| compound | symmetry | functional | energy above hull [meV/atom] | cohesive energy [eV/atom] | states at Fermi level [per eV per atom] | unenhanced Sommerfeld coefficient [mJ/(mol K²)] | density [g/cm³] | formation energy with spin-orbit coupling [eV/atom] |
|---|---|---|---|---|---|---|---|---|
| VFeRuPt | Pmmm | r2SCAN | 46 | 5.67 | 0.68 | 6.36 | 12.24 | -0.336 |